Calculations on Ba5Ca in #65 with r2SCAN yield a volume of 62.1 Å³/atom.
Calculations on AlBNP in #156 with rVV10 yield a volume of 11.1 Å³/atom.
With r²SCAN+U+rVV10, we obtain for Co2RhCl8 in C2/m a volume of 21.7 Å³/atom.
With r2SCAN, we obtain for PtAuZn2 in #65 a volume of 14.8 Å³/atom.
Calculations on Zr2TiMoS8 in #164 with r²SCAN+D3(BJ) yield a volume of 20.5 Å³/atom.
With r2SCAN, we obtain for Ta4NbGe3 in #140 a volume of 16.5 Å³/atom.
With PET-OMat-S (machine-learned potential), we obtain for Mn8Co10NiPd in I4/mmm a volume of 11.7 Å³/atom.
Calculations on V2CrMnSi in #160 with r2SCAN yield a volume of 12.6 Å³/atom.
With r²SCAN+U, we obtain for CrB2O4 in #15 a volume of 8.3 Å³/atom.
Calculations on BSi2As in #122 (under biaxial strain of +1.5% in the (001) plane) with PBEsol yield a volume of 16.5 Å³/atom.
Calculations on NiAgSn in #139 with LDA yield a volume of 16.5 Å³/atom.
With PET-MAD-S 1.6 (machine-learned potential), we obtain for NbWGaC in #6 a volume of 13.7 Å³/atom.